First-principles data

r2SCAN meta-GGA predicts that SrPdAg4 in P-6m2 has a shear modulus G of 31.3 GPa, a Young's modulus of 83.1 GPa, a transverse contraction ratio of 0.33, a mass density of 8.32 g/cm^3, an incompressibility K of 79.8 GPa and an elastic anisotropy index Aᵁ of 0.08. MS2 gives Ba3MgTa2O9 in P-3m1 a calculated energy band gap of 3.61 eV. r2SCAN meta-GGA predicts that Rb2Mg2HF5 in P4/mmm has a ΔEf of -3.00 eV atom⁻¹. r2SCAN meta-GGA gives the (01-15) surface of AuScO2 in R-3m (ending in half a plane of Au over O) a calculated electronic band gap of the surface of 1.09 eV. r2SCAN meta-GGA gives a Mg3V2Al18(110) slab in Fd-3m (outermost layer 1.5 Al (out of 5 Al), subsurface a half-occupied layer of MgV, 2 Al, 3.5 Al (out of 5 Al) and Mg2VAl4) a work function of 4.28 eV. r²SCAN+rVV10 with HSE06 band edges predicts that CaTiO3(100) grown on ZnTe(110) has a valence-band offset (CaTiO3 minus ZnTe) of -2.87 eV and a conduction-band offset (CaTiO3 minus ZnTe) of -0.976 eV. r2SCAN meta-GGA predicts that SrLaSn in P6_3/mmc has a mean Bader effective charge QB of Sr of 1.12 e, a mean Bader effective charge QB of La of 1.06 e and a mean Bader effective charge QB of Sn of -2.17 e. r2SCAN meta-GGA gives a slab model of the (101) surface of Cu2Al5 (t ≈ 8 Å, outermost Cu atoms replaced with Ni) an electronic density of states near the Fermi level (within about 0.2 eV) of 0.365 states/eV per atom. r2SCAN meta-GGA predicts that Li4AlIrO6 in C2 has a magnetization M of 0.17 μB/atom. DFT (PBEsol) predicts that Ga2SiGeO6 in P31m (at 3 GPa) has a calculated energy band gap of 3.14 eV. r2SCAN meta-GGA predicts that YMg2AgAu4 in R-3m has an Ag quadrupolar asymmetry parameter ηQ of 0.00. HSE06 hybrid DFT gives Ba2Cu2FeF11 in P3_2 a magnitude of the largest Fe magnetic moment within atomic spheres of 4.08 μB, a magnitude of the largest Cu magnetic moment within atomic spheres of 0.82 μB and a magnitude of the largest F magnetic moment within atomic spheres of 0.11 μB. r2SCAN meta-GGA gives WMo5Rh6 in Cmmm a ΔEf of -0.18 eV atom⁻¹. r2SCAN meta-GGA gives Ce2Ir7 in R-3m a distance between nearest iridium atoms of 2.63 Å and a closest Ce–Ir contact distance of 3.01 Å. r2SCAN meta-GGA gives Cu3Ag4 in I4/mmm an elastic stiffness constant C11 of 157 GPa, an elastic stiffness constant C12 of 89.1 GPa, an elastic stiffness constant C13 of 114 GPa, an elastic stiffness constant C33 of 134 GPa, an elastic stiffness constant C44 of 56.8 GPa and an elastic stiffness constant C66 of 40.9 GPa. r2SCAN meta-GGA predicts that V2Ni3Ge in P6_3/mmc (remark: metallic, and in good metals electrons carry most of the heat) has a ratio of bulk to shear moduli (K/G) of 1.95, a vl of 6.49 km s⁻¹, a transverse sound velocity of 3.58 km s⁻¹, a vm of 3.99 km s⁻¹, a Debye characteristic temperature of 517 K and a theoretical minimum κL of 1.4 W m⁻¹ K⁻¹. r²SCAN+rVV10 gives an Al2BiAs(101) slab in I-42d (outermost layer a half-occupied layer of Al, subsurface Bi) an offset of occupied surface levels above the VB edge of 0.71 eV, an offset of the empty surface band minimum below the bulk CBM of 0.21 eV and a direction-averaged surface stress (tensile positive) of 0.7 N/m. r2SCAN meta-GGA predicts that NiAs-type titanium monoantimonide in P6_3/mmc has an interband ε2 averaged over 800–2500 nm of 22. r2SCAN meta-GGA predicts that CoAlSi in F-43m (remark: metallic, and in good metals electrons carry most of the heat) has an electronic thermal conductivity from the Wiedemann–Franz law at 300 K of 41 W m⁻¹ K⁻¹, a ratio of bulk to shear moduli (K/G) of 2.59, a vl of 7.19 km s⁻¹, a transverse sound velocity of 3.63 km s⁻¹, a vm of 4.07 km s⁻¹, a Debye characteristic temperature of 509 K and a theoretical minimum κL of 1.4 W m⁻¹ K⁻¹. r2SCAN meta-GGA gives La5Ru2Ir in I4/mcm a La 5d orbital occupancy per atom of 2.2, an occupied La 5d band center relative to the Fermi level of -1.98 eV, a La 4f orbital occupancy per atom of 0.2, an occupied La 4f band center relative to the Fermi level of -1.55 eV, a Ru 4d orbital occupancy per atom of 7.4 and an occupied Ru 4d band center relative to the Fermi level of -1.89 eV. r²SCAN with HSE06 band edges predicts that an Al_Ge center in Ge(TeO3)2 in P2_1/c has a transition level ε(0/-1) measured from the VBM of 1.31 eV and a transition level ε(0/-1) measured down from the CBM of 4.06 eV. r²SCAN+U predicts that MgCo3MnO8 in C2 has a mean on-site force constant Φii of Mg of 123 N/m, a mean on-site force constant Φii of Co of 534 N/m, a mean on-site force constant Φii of Mn of 459 N/m and a mean on-site force constant Φii of O of 264 N/m. r2SCAN meta-GGA gives SrDy2S4 in Pnma an average phonon frequency of the Sr atoms of 107 cm^-1, an average phonon frequency of the Dy atoms of 108 cm^-1 and an average phonon frequency of the S atoms of 226 cm^-1. r2SCAN meta-GGA predicts that TbSF in P4/nmm has an elastic stiffness constant C11 of 197 GPa, an elastic stiffness constant C12 of 78.6 GPa, an elastic stiffness constant C13 of 81.3 GPa, an elastic stiffness constant C33 of 180 GPa, an elastic stiffness constant C44 of 62.1 GPa and an elastic stiffness constant C66 of 82.3 GPa. r2SCAN meta-GGA predicts that Ba8NiAu3 in C222 has a calculated fundamental gap including spin–orbit effects of 0.00 eV. HSE06@PBE predicts that ordered Sn0.25Si0.75O2 in Immm (uniaxially strained by -0.75% along [100]) has a calculated smallest direct gap of 5.788 eV. r2SCAN meta-GGA predicts that ScPdAu6 in C2/m has a ΔEf of -0.38 eV atom⁻¹. r²SCAN+U gives Rb3U3Ge2O13 in P-62c a magnetization M of 0.00 μB/atom. r2SCAN meta-GGA predicts that Zr-Al-Cu amorphous alloy (22 at.% Al and 15 at.% Cu, balance Zr) (remark: a learned potential made the glass) has a ρ of 6.075 g/cm^3, an average CN of 12.123, a mean bond distance of 3.039 Å and an E_form of -0.159 eV atom⁻¹. r2SCAN meta-GGA predicts that Sc2CoAl3 in P6_3/mmc has an absolute value of the nuclear quadrupole coupling constant of cobalt of 8.45 MHz, a Co NQR frequency ν_NQR (highest line) of 1.81 MHz, an EFG Vzz (Al) of -1.52 ×10²¹ V/m², an Al quadrupolar asymmetry parameter ηQ of 0.18, an absolute value of the nuclear quadrupole coupling constant of aluminum of 5.40 MHz and an Al NQR frequency ν_NQR (highest line) of 1.61 MHz. r²SCAN+rVV10 predicts that NbSe2(0001)/Cu(111), fit 2 has a separation work of 1.49 J m-2, a minimum atom–atom distance between film and substrate of 2.37 Å and a work function of NbSe2 minus that of Cu of 0.822 eV. r²SCAN+rVV10 gives BaNbO3(111)/InBi(001) a separation work of 1.64 J m-2, a minimum atom–atom distance between film and substrate of 2.91 Å and a work function of BaNbO3 minus that of InBi of -0.319 eV.